Computed values

Within r2SCAN meta-GGA, CdPt₆Zr (P4/mmm, #123) is found to have a plasma frequency of 4.49 eV, a rms Fermi velocity of 4.04 ×10⁵ m/s, a resistivity times mean free path of 11.3 ×10⁻¹⁶ Ω m², a lowest plasma frequency of 4.03 eV, a highest plasma frequency of 4.70 eV and a resistivity times mean free path along best axis of 10.6 ×10⁻¹⁶ Ω m².
A neutral sulfur-site vacancy (v_S) (site 4 of 4) in S₈TaV₂W (P-6m2, #187) (supercell of 36 atoms) was studied in r2SCAN+D3(BJ), where its density of states within about 0.4 eV of the Fermi level equals 0.286 states/eV per atom, its spin polarisation near the Fermi level equals -32.06 %, its net spin moment of the cell equals 7.557 μB and its largest spin moment on one atom equals 0.988 μB.
FeGa₁₂Y₄ (Im-3m, #229) was studied in r2SCAN meta-GGA, where its field gradient Vzz (Y) equals 2.72 ×10²¹ V/m², its field gradient's asymmetry (Y) equals 0.00 and its field gradient Vzz (Fe) equals 0.00 ×10²¹ V/m².
Sr4NiAu (C2/c) was studied in r2SCAN meta-GGA, where its field gradient Vzz (Ni) equals -2.42 ×10²¹ V/m², its field gradient's asymmetry (Ni) equals 0.99, its quadrupole coupling size (Ni) equals 9.47 MHz and its highest NQR line (Ni) equals 5.46 MHz.
Within r2SCAN+rVV10, CsLiUTe3 (Cmcm) is found to have an energy above hull of 0.0 meV/atom, a cohesive energy of 3.86 eV/atom, a density of 5.84 g/cm³ and a formation energy with spin-orbit coupling of -1.207 eV/atom.
KPSr (Pnma, #62) was studied in HSE06 hybrid DFT, where its magnetic moment equals 0.00 μB/atom.
Within HSE06 hybrid DFT, RbNa(NO3)2 (I-42d) is found to have a calculated least direct gap of 5.47 eV.
Within r2SCAN with HSE06 band edges, interstitial H in CaAl4O7 (C2/c) (in the growth that favours it most) is found to have a formation energy with Fermi level in mid gap of 1.31 eV.
ordered MgTe₀.₂Se₀.₈ (I-4m2, #119) was studied in HSE06 hybrid DFT, where its calculated least direct gap equals 2.98 eV.
Within r2SCAN meta-GGA, Pb6S5 (C2/m) (+1% biaxial strain in the (001) plane) is found to have a lowest optical phonon at the zone centre (negative if imaginary) of -60.65 cm⁻¹.
Within r2SCAN with spin-orbit coupling, by independent particles and with the shift to HSE06's gap, where absorption reaches 1 per μm, Cu₃Na₃S₂Se (Cmcm, #63) (gap: HSE06, wavelength: 589, thickness: 500) is found to have a photon energy at which absorption reaches 1 per μm with spin-orbit coupling of 1.44 eV.
Within r2SCAN meta-GGA, Ni2IrZn (Cm) is found to have a magnetic moment of 0.00 μB/atom.
CeK₂O₄Sr (P2/m, #10) was studied in HSE06 hybrid DFT, where its calculated least direct gap equals 4.18 eV and its calculated band gap with spin-orbit coupling equals 4.06 eV.
Within r2SCAN meta-GGA, F₂SeSr₂ (I4/mmm, #139) is found to have a field gradient Vzz (Sr) of 1.82 ×10²¹ V/m², a field gradient's asymmetry (Sr) of 0.00, a quadrupole coupling size (Sr) of 13.4 MHz, a highest NQR line (Sr) of 2.23 MHz, a field gradient Vzz (Se) of 0.61 ×10²¹ V/m² and a field gradient's asymmetry (Se) of 0.00.
Cu2MgGeSe4 (I-42m) was studied in HSE06 hybrid DFT, where its calculated least direct gap equals 1.22 eV and its calculated band gap with spin-orbit coupling equals 1.18 eV.
Within HSE06 hybrid DFT, Ca3Mn2Si3O12 (I41/a) is found to have a sizes of the largest moments within atomic spheres (Mn) of 3.36 μB.